First-principles data

compound  symmetry  method  result
MoP2S2  P3m1  rev-vdW-DF2  unit-cell volume 95.40 Å³; number of atoms in the cell 5
strontium orthostannate  P4_2/ncm  HSE06  unit-cell volume 415.2 Å³; number of formula units Z 4; volume per atom 14.83 Å³
Fe4Pd15Bi  P4/mmm  r2SCAN  unit-cell volume 299.2 Å³; number of formula units Z 1
Y3Zn2Al  P4/mmm  PBEsol  unit-cell volume (6 atoms) 132.8 Å³; volume per atom 22.13 Å³
MgAl2S4  Fd-3m  PBEsol  unit-cell volume 1049 Å³; number of atoms in the cell 56
Sc2Co4Ga3  C2/m  r2SCAN  unit-cell volume 249.5 Å³; number of atoms in the cell 18
PtIrNi2Si4  Pm  PBEsol  unit-cell volume (8 atoms) 105.4 Å³
indium  Im-3m  PBEsol  unit-cell volume 51.57 Å³; number of atoms in the cell 2
Ni2Sn  P6_3/mmc  LDA  unit-cell volume (6 atoms) 78.16 Å³
Pb4MgSeTe4  I4/mmm  GFN1-xTB (tight binding)  unit-cell volume 570.8 Å³; number of formula units Z 2
Ta2Nb4N3  C2/m  PET-MAD-S 1.6 (machine-learned potential)  unit-cell volume 242.0 Å³; number of atoms in the cell 18
ZrTeS4  Pmn21  r²SCAN+rVV10  unit-cell volume 288.7 Å³; number of formula units Z 2; volume per atom 24.06 Å³
Rb2SiSb2  Ibam  PBEsol  unit-cell volume (Z = 4) 761.8 Å³; volume per atom 38.09 Å³
ordered Ta0.75Nb0.25Al3  Im-3m  PBEsol  unit-cell volume (32 atoms) 501.7 Å³
La2O  Cmc21  PBEsol  unit-cell volume 294.6 Å³; number of formula units Z 4
RhAl  P4/mmm  r2SCAN  unit-cell volume 26.42 Å³; number of formula units Z 1
ε-silver vanadium oxide  -  MACE-MPA-0 (machine-learned potential)  unit-cell volume 439.4 Å³; number of atoms in the cell 34
KNa5Te3  I-4m2  r²SCAN+rVV10  unit-cell volume (Z = 2) 609.1 Å³
Co3NiPt4  I4/mmm  PBEsol  unit-cell volume (16 atoms) 206.5 Å³; volume per atom 12.90 Å³
germanium dioxide  P1  HSE06  unit-cell volume (12 atoms) 238.1 Å³
Mg4In5Ga  P-1  PBEsol  unit-cell volume 223.5 Å³; number of formula units Z 1
CaZn2GaAl  Imm2  PBEsol  unit-cell volume (Z = 2) 184.6 Å³
rock-salt LaSb  Fm-3m  r²SCAN+rVV10  unit-cell volume (Z = 4) 278.6 Å³; volume per atom 34.83 Å³
Mo3S7  C2  r²SCAN+rVV10  unit-cell volume 3125 Å³; number of atoms in the cell 160; volume per atom 19.53 Å³